Computed values

Zn$_2$SrCl$_6$ (C2/c, No. 15)
functional: r2SCAN+rVV10
EFG tensor eigenvalue V$_{zz}$ for Sr: -5.69 ×10²¹ V/m²
η of the EFG at Sr: 0.21
magnitude of the Sr quadrupole coupling constant: 42.0 MHz
max. NQR freq. (Sr): 6.97 MHz
EFG tensor eigenvalue V$_{zz}$ for Zn: -4.77 ×10²¹ V/m²
η of the EFG at Zn: 0.34

LaAt$_3$ (Cmcm, No. 63)
functional: PET-MAD-S 1.6+D3(BJ) (machine-learned potential)
softest optical mode frequency at q = 0 (negative if unstable): 28.26 cm^-1

Mg2ZrCrN4 (P2/m)
functional: HSE06
largest single-site spin moment (m$_{max}$): 2.650 Bohr magnetons

Pt$_3$Hf$_2$ (Cmcm, No. 63)
functional: r2SCAN
wavelength at the reflectance minimum: 650 nm
reflectivity at the dip: 34 %

Te$_2$Se (P6$_3$mc, No. 186), $\mathrm{I_{Se}}$ center
functional: r2SCAN+rVV10 with HSE06 band edges
(+1/0) defect level above the top of the valence band: 0.80 eV
(+1/0) defect level below the bottom of the conduction band: 0.00 eV

Zn$_2$Cd$_2$NaP$_3$ (R$\bar{3}$m, No. 166)
functional: r2SCAN
E above hull: 0.0 meV/atom
crystal binding energy relative to isolated atoms: 2.38 eV atom⁻¹
ρ$_{calc}$: 4.69 g/cm³

Ba6Cu3N5 (P42mc)
functional: r2SCAN
E above hull: 7 meV/atom
crystal binding energy relative to isolated atoms: 3.95 eV atom⁻¹
ρ$_{calc}$: 5.71 g/cm³

TbNi4Si (Cmmm)
functional: r2SCAN
maximum phonon wavenumber: 402 cm^-1
⟨ω$_{ph}$⟩: 198 cm^-1
first-moment Debye temperature: 380 K
largest phonon band gap: 48 cm^-1
vibrational zero-point energy: 36.9 meV/atom
gravimetric heat capacity at constant volume (298 K): 0.325 kJ/(kg K)

CoZr$_2$PTe (P6$_3$/mmc, No. 194)
functional: r2SCAN
unscreened Drude ħω_p: 2.33 eV
minimum unscreened plasma energy over polarizations: 0.62 eV
position of the lowest plasmon resonance: 18.65 eV
solar absorptance α$_s$ (opaque): 54 %
daylight transmittance of a 10 nm film: 26 %
width of the photon-energy range with hyperbolic dispersion: 0.00 eV

AuScLaSi$_2$ (I$\bar{4}$m2, No. 119)
functional: PET-MAD-S 1.6 (machine-learned potential)
remark: without LO-TO splitting
maximum zone-center phonon frequency (no LO-TO splitting): 355 cm^-1

15R-SiC, ε_[1$\bar{1}$00] = -1.6%, uniaxial
functional: PET-OMAD-S (machine-learned potential)
strain energy per atom: 3.615 meV/atom
longitudinal stress in uniaxial tension (+) or compression (−): -7.042 GPa

P42/mnm CoF2(110) on F-43m ZnTe(110)
functional: r2SCAN+rVV10
ideal work of separation: 0.305 J m⁻²
minimum distance across the interface d$_{min}$: 2.14 Å
interfacial dipole energy: 0.351 eV